{"compound": "monoclinic Mo3Bi10O24", "space_group": "C2", "system": "molybdenum-site niobium, on the 4c site with fractional coordinates (0.13, 0.96, 0.93)", "method": "HSE", "ε(+/-) − Ev [eV]": 0.73, "Ec − ε(+/-) [eV]": 3.09}
{"compound": "orthorhombic MoZnTeO6", "space_group": "P21212", "system": "molybdenum-on-tellurium antisite", "method": "DD-RSH-CAM", "remark": "further charges may be stable", "ε(2+/+) − Ev [eV]": 2.11, "Ec − ε(2+/+) [eV]": 2.91, "ε(+/0) − Ev [eV]": 2.77, "Ec − ε(+/0) [eV]": 2.25, "ε(0/-) − Ev [eV]": 3.53, "Ec − ε(0/-) [eV]": 1.49}